Simulation summary

amorphous Ge₃₃.₃₃O₆₆.₆₇, Ta_Ge defect / HSE (remark: this method missed its lab check; a learned potential made the glass; only 2 of 6 sites gave a value) / standard deviation over sites of the vertical charge transition level above the VBM, charge 0 to +1: 0.40 eV / standard deviation over sites of the vertical charge transition level above the VBM, charge -1 to 0: 0.10 eV
amorphous Hf₁₆.₆₇O₆₆.₆₇Si₁₆.₆₇, Ge_Hf defect / HSE (remark: this method missed its lab check; a learned potential made the glass; only 2 of 6 sites gave a value) / standard deviation over sites of the vertical charge transition level above the VBM, charge +1 to 0: 0.09 eV
amorphous La₄₀O₆₀, Pt_La defect / HSE (remark: this method missed its lab check; a learned potential made the glass) / standard deviation over sites of the vertical charge transition level above the VBM, charge -3 to -2: 0.12 eV